Calculated properties

With HSE06, we obtain for a (100) slab of MnPd2Ga (approximately 8 Å in thickness, {110}-oriented in the parent tetragonal frame, cadmium in place of the outermost gallium) a WF of 4.06 eV. Calculations on ErHg2Cd(211) [Fm-3m] with LDA yield a WF of 4.12 eV. Calculations on the (100) surface of CuNi4Se8 [F-43m] with r²SCAN yield a WF of 5.36 eV. With r²SCAN, we obtain for NbPd2(110) [Immm] (outermost layer NbPd2, subsurface NbPd2) a WF of 4.68 eV. With HISS, we obtain for K2Ni3Se4(010) [Fddd] (10.4 Å thick film) a WF of 4.40 eV. With r²SCAN+rVV10, we obtain for YAu(101) [Cmcm] a WF of 3.46 eV. With r²SCAN, we obtain for the (10-10) surface of Rh6Sn5B2 [P-62m] (ending in Sn over Sn and 2 Rh) a WF of 4.60 eV. Calculations on the (11-20) surface of Ta2RuCoSi2 [R-3m] (5.9 Å film) with r²SCAN yield a WF of 4.47 eV.